Calculated properties

| compound | space group | method | result |
|---|---|---|---|
| Cd₂Y | I4/mmm | r2SCAN meta-GGA | unit cell volume 580.1 Å³; number of atoms in the cell 24; volume per atom 24.17 Å³ |
| ordered Mg₀.₅Zn₀.₅Al₂S₄ | F4̄3m | GGA-PBEsol | unit cell volume (56 atoms) 1020 Å³ |